Calculated properties

Compound & Space group & Functional & Result \\
\hline
YBSe3 & P2_1/c, monoclinic & r2SCAN shifted to the HSE06 gap & RI (589 nm, ⊥ bc plane) 2.86; nb(589 nm) 2.86; refractive index n in the crystallographic c direction at λ = 589 nm 3.04 \\
Ni2PtF8 & C2/m, monoclinic & r2SCAN+U shifted to the HSE06 gap & refractive index n in the crystallographic c direction at λ = 589 nm 1.68; nb(589 nm) 1.76; RI (589 nm, ⊥ bc plane) 1.79 \\
Na3EuBr6 & R3, rhombohedral & r2SCAN+rVV10 shifted to the HSE06 gap & index of refraction at 589 nm for light polarized perpendicular to the c-axis 1.67; refractive index n in the crystallographic c direction at λ = 589 nm 1.40 \\
Bi2O2IBr & P4mm, tetragonal & r2SCAN shifted to the HSE06 gap + spin-orbit coupling & index of refraction at 589 nm for light polarized perpendicular to the c-axis 3.04; refractive index n in the crystallographic c direction at λ = 589 nm 2.68 \\